DFT results

formula & symmetry & case & method & energy width of the frontier d-orbital band [eV] & largest hopping integral in the frontier d bands [eV] & dimensionality of the strong-hopping network & spread of the on-site energies of the frontier d orbitals [eV] \\
\hline
orthorhombic VClF₃ & #41 & bands: r2scan & r2SCAN & 1.47 & 0.133 & 2 & 0.45 \\